Simulation summary

- Ni9FeY2 (Cmmm): r2SCAN+SOC spin-only magnetisation 0.44 T
- Rb2Pu3O8(TeO3)2 (P-1): r2SCAN mean atomic volume 18 Å³/atom
- Sc7C5 (C2/m): r2SCAN magnetic moment 0.0 μB per atom
- RhSbO4 (Pnc2): r2SCAN shifted to the HSE06 gap n∞ 2.43, high-frequency relative permittivity 5.90, refractive index at 589 nm 2.60, birefringence in the long-wavelength limit 0.134, birefringence at 589 nm 0.181, energy at which direct absorption first reaches 1 per micrometre 2.65 eV
- Ca4O3(OH)2 (P-3m1): r2SCAN+rVV10 exfoliation energy normalised by in-plane area 35.6 meV/Å^2, E_exfol/atom 33 meV atom⁻¹, ionization potential (IP) of the isolated layer 4.34 eV, electron affinity of an isolated layer 0.59 eV, monolayer thickness t (top to bottom atomic plane) 12.52 Å
- ordered Ta0.5Nb0.5C (R-3m): r2SCAN real part of the dielectric function at 633 nm -6.5, imaginary part of the dielectric function at 633 nm 9.6
- a-S67Sb33: r2SCAN+rVV10 (remark: a learned potential made the glass) phonon heat capacity Cv(500 K) in the harmonic approximation 0.392 J g⁻¹ K⁻¹, phonon heat capacity Cv(600 K) in the harmonic approximation 0.395 J g⁻¹ K⁻¹
- VCrNa2Se4 (P2/m): r2SCAN shifted to the HSE06 gap refractive index along the b axis at 589 nm 2.53, refractive index at 589 nm for light polarized nearly perpendicular to the ab plane 2.75, principal refractive index at 589 nm (6° from a) 2.88
- Mo contact on O-terminated diamond(111): r2SCAN with HSE06 band edges (remark: this method failed its lab check) electron Schottky barrier 2.88 eV, hole Schottky barrier 2.42 eV
- C8H8Cl2N4Zn (Ccce): r2SCAN+rVV10 Zn RMS displacement per axis at 0 K 0.049 Å, C RMS displacement per axis at 0 K 0.069 Å, N RMS displacement per axis at 0 K 0.065 Å, H RMS displacement per axis at 0 K 0.139 Å, Cl RMS displacement per axis at 0 K 0.066 Å
- Hf5N4 (R-3m): r2SCAN elongation of the equilibrium crystal shape 1.05, Wulff shape flatness 1, Wulff area fraction of the main facet family 58 %, surface energy weighted by Wulff facet area fractions 1.689 J/m^2, ΔEf (5 nm particle) -1.489 eV/atom, Wulff shape sphericity Ψ 0.85
- Ir(111) on ZnO(11−20) (wurtzite type): r2SCAN+rVV10 with HSE06 band edges electron Schottky barrier 0.35 eV; vs measured: Ir on ZnO: Schottky barrier for electrons = 0.64 eV ((000-1) face, low defect density, remote oxygen plasma cleaned, ideality factor 1.36, I-V)
- CoV5 (Cmmm): r2SCAN enthalpy of formation -0.1 eV/atom
- AlMgAgCl6 (P-31c): r2SCAN enthalpy of formation -1.6 eV/atom
- SnSrTeO6 (P312), Vac_Sn center, in the growth that favours it most: r2SCAN with HSE06 band edges formation energy E_f of the defect with charge +1 for a Fermi level at the top of the valence band 5.23 eV, formation energy E_f of the defect with charge 0 for a Fermi level at the top of the valence band 6.95 eV, formation energy E_f of the defect with charge -1 for a Fermi level at the top of the valence band 9.57 eV, formation energy E_f of the defect with charge -2 for a Fermi level at the top of the valence band 12.62 eV, formation energy E_f of the defect with charge -3 for a Fermi level at the top of the valence band 15.81 eV, formation energy E_f of the defect with charge -4 for a Fermi level at the top of the valence band 20.34 eV
- TlMg5Sc6 (Cmmm): r2SCAN Vzz at the Tl nucleus -3.05 ×10²¹ V/m², asymmetry parameter of the electric field gradient at Tl 0.04